Simulation summary

Compound & Symmetry & Method & Result \\
\hline
calcium gold boride (CaAuB) & #187 & PET-OMat-S (machine-learned potential) & unit cell volume 54.77 Å³; number of atoms in the cell 3; volume per atom 18.26 Å³ \\
radium bismuth oxide (Ra$_{4}$Bi$_{2}$O) & #107 & r2SCAN+rVV10 & cell volume V 566.6 Å³; number of formula units Z 2 \\